DFT results

We ran r²SCAN on TiSiC₂ (R3m) and found that its unit cell volume (hexagonal axes, 12 atoms) is 141.0 Å³.
When RhLi₇ (Fm3̄m) is calculated with SG4, the unit cell volume (32 atoms) is 489.9 Å³.
When BaAlAsPO₈ (P3m1) is calculated with PET-OMAD-S (machine-learned potential), the volume of the unit cell is 171.0 Å³ and the number of formula units Z is 1.
We ran r²SCAN on LaAlGe₃ (R3̄m) and found that its unit cell volume (hexagonal axes) is 714.3 Å³ and its number of atoms in the cell is 30.
When rock-salt LaS is calculated with PBE, the volume of the conventional unit cell (Z = 4) is 206.1 Å³.
When TlPbI2Br (P21/m) is calculated with PBEsol, the unit cell volume is 435.5 Å³ and the number of formula units Z is 2.
When CaTiO₃ (R3m) is calculated with r²SCAN, the unit cell volume (hexagonal axes, 15 atoms) is 173.9 Å³.
When V2MoO6 (P42/mnm) is calculated with PBEsol, the volume of the conventional unit cell is 178.9 Å³, the number of atoms in the cell is 18 and the volume per atom is 9.940 Å³.
When Nb₁₁Os (Immm) is calculated with HISS, the unit cell volume is 417.7 Å³ and the number of atoms in the cell is 24.
When Ti₄Nb₂AgHg (Pmmm) is calculated with r2SCAN+rVV10, the unit cell volume (8 atoms) is 138.0 Å³.
When Zr₂SnN (R3̄m) is calculated with r²SCAN, the conventional cell volume (hexagonal axes) is 209.6 Å³ and the number of formula units Z is 3.
We ran LDA on MgZr4Cu (P4/mmm) and found that its volume of the conventional unit cell (Z = 1) is 119.5 Å³.
We ran r²SCAN on Ti₃Mn₃C (Fd3̄m) and found that its conventional cell volume (Z = 16) is 1514 Å³.
When cubic perovskite CaZrO₃ is calculated with WC, the unit cell volume (Z = 1) is 68.46 Å³.
When Ba₂SnPb₃O₆ (P1) is calculated with BEEF-vdW, the conventional cell volume is 280.4 Å³ and the number of atoms in the cell is 12.
When PbAsO3 (Fm-3m) is calculated with AM05, the conventional cell volume is 495.9 Å³ and the number of formula units Z is 8.